Calculated properties

crystal & symmetry & functional & result \\
\hline
Mg3RhCu2 & No. 123 & PET-OMAD-S (machine-learned potential) & conventional cell volume (6 atoms) 89.61 Å³ \\
TiHfCN & R3m & revTPSS & conventional cell volume (hexagonal axes) 130.9 Å³; number of formula units Z 3; volume per atom 10.91 Å³ \\
HfZrSn2As2 & No. 99 & SevenNet-l3i5 (machine-learned potential) & conventional cell volume 126.4 Å³; number of atoms in the cell 6 \\
LaPdSn & No. 62 & HSEsol & conventional cell volume (12 atoms) 284.6 Å³ \\
CaLaSn2SiP3S12 & P1 & SCAN & conventional cell volume 462.8 Å³; number of formula units Z 1 \\
LaPtAl & C2/m & MACE-MPA-0 (machine-learned potential) & conventional cell volume (12 atoms) 284.5 Å³ \\
UMo5O16 & P2 & r²SCAN+U & conventional cell volume (Z = 1) 293.5 Å³ \\
HfIrNi & P21/m & HSE06 & conventional cell volume (6 atoms) 93.51 Å³ \\
Sr2RuCoSi2 & No. 115 & HSE06 & conventional cell volume 144.9 Å³; number of formula units Z 1 \\
YCu4 & No. 139 & PBEsol & conventional cell volume (Z = 2) 148.9 Å³ \\
Ba3HfTi2O9 & No. 99 & PBE & conventional cell volume (15 atoms) 206.0 Å³ \\
fluorite-type PtIn2 & - & r2SCAN & conventional cell volume 262.9 Å³; number of formula units Z 4; volume per atom 21.91 Å³ \\